Computed values

When the (100) surface of Ca₄LaSe₅ (I4/mmm) (slab thickness = 8.3 Å) is calculated with PET-OMat-S (machine-learned potential), the surface energy is 0.74 J m⁻².
We ran DFT-r2SCAN on the (103) surface of MgSn2O3 (Pnma) and found that its surface energy is 0.53 J m⁻².
When the (104) surface of Zr₅Hg₃ (P4/mmm) is calculated with DFT-r2SCAN, the surface energy is 1.46 J m⁻².
When the (100) surface of WNi₃ (Pmmn) (spin polarisation off) is calculated with r²SCAN+rVV10, the surface energy is 3.00 J m⁻².
When the (101) surface of HfRh₄Zn₃ (P4/mmm) (top layer a half-occupied layer of Zn, then 2 Rh) is calculated with DFT-r2SCAN, the surface energy is 2.31 J m⁻².
We ran DFT-r2SCAN on the (110) surface of α-Ta₅Si₃ (top layer a half-occupied layer of Si, then 2 Ta) and found that its surface energy is 2.71 J m⁻².
When the (010) surface of Y₂PtGa₂ (C2/m) (slab thickness = 4.3 Å) is calculated with DFT-PBEsol, the surface energy is 1.51 J m⁻².
When the (01-12) surface of TiVAs₂ (P-3m1) is calculated with DFT-r2SCAN, the surface energy is 1.34 J m⁻².
We ran r²SCAN+U on the (10-1) surface of NdNiB₅O₁₀ (P2₁/c) (top layer O, then B (out of BO), a half-occupied layer of O, O (out of BO) and O) and found that its surface energy is 0.95 J m⁻².
We ran DFT-r2SCAN on the (171) surface of ScNi2Pd4 (Cmmm) and found that its surface energy is 1.67 J m⁻².
When the (150) surface of TaNb₂B₄ (Immm) is calculated with DFT-r2SCAN, the surface energy is 2.92 J m⁻².
We ran r²SCAN+D3(BJ)-ATM on the (110) surface of Sc₃Cu₂ (P4/mmm) (slab thickness = 9.1 Å) (remark: doubtful: it includes the strain energy of another functional's geometry) and found that its surface energy is 1.48 J m⁻².
We ran DFT-r2SCAN on the (10-11) surface of CaGa₂H₂ (P-3m1) and found that its surface energy is 0.83 J m⁻².
We ran DFT-r2SCAN on the (010) surface of CuZn₂Ta₂N₅ (Cmc2₁) and found that its surface energy is 1.49 J m⁻².
When the (10-11) surface of ZnBe₃Te₄ (P3m1) is calculated with r²SCAN+rVV10 (remark: may be polar), the surface energy is 0.52 J m⁻².
When the (100) surface of Ti₃NbO₈ (P2/m) (top layer a half-occupied layer of O, then a half-occupied layer of Ti, a half-occupied layer of O and O) is calculated with r²SCAN+U, the surface energy is 0.84 J m⁻².